1. Y₁₂Co₆Pb (space group Im3̄): GGA-PBE volume of the unit cell (Z = 2) 915.4 Å³
2. Zr6Co5As7 (space group P3m1): r²SCAN conventional cell volume (18 atoms) 320.8 Å³
3. CuHg3S4 (space group Pmm2): PET-OMAD-S (machine-learned potential) volume of the unit cell (Z = 1) 181.8 Å³
4. Zn₂GaAl₂ (space group I4/mmm): r²SCAN+SOC volume of the unit cell 175.8 Å³, number of atoms in the cell 10
5. PdTe₄Se₃ (space group R3̄m): r²SCAN+rVV10 unit-cell volume (hexagonal axes, Z = 3) 606.5 Å³, volume per atom 25.27 Å³
6. TiSnS₂Se₂ (space group P3̄m1): vdW-DF-cx cell volume 133.1 Å³, number of formula units Z 1
7. Fe₂Al₃Si (space group Fd3̄m): SevenNet-l3i5 (machine-learned potential) cell volume 1249 Å³, number of atoms in the cell 96
8. VOF (space group P4₁2₁2): r²SCAN volume of the conventional unit cell 130.8 Å³, number of atoms in the cell 12, volume per atom 10.90 Å³
9. RbNdTe₄ (space group P4/nbm): r²SCAN+rVV10 unit cell volume (Z = 2) 435.4 Å³
10. TiMo₂Si₂C₅ (space group R3m): DFT-LDA cell volume (hexagonal axes, Z = 3) 346.6 Å³
11. In₃BAs₄ (space group Imm2): PET-MAD-S 1.6 (machine-learned potential) cell volume (16 atoms) 405.3 Å³
12. KBa₃Ti₂Nb₂O₁₂ (space group P4̄m2): r²SCAN volume of the conventional unit cell 260.4 Å³, number of atoms in the cell 20, volume per atom 13.02 Å³
13. Ag₂Cu₂FeGa₃Se₈ (space group P4̄m2): r²SCAN volume of the conventional unit cell 369.6 Å³, number of formula units Z 1
14. CuZrF6 (space group P2/c): GGA-PBEsol cell volume V (16 atoms) 230.3 Å³, volume per atom 14.39 Å³
15. W₄AlGa (space group Cmmm): HSE volume of the conventional unit cell 185.3 Å³, number of formula units Z 2
16. TaAu₅ (space group C2/m): GGA-PBEsol unit cell volume 205.4 Å³, number of atoms in the cell 12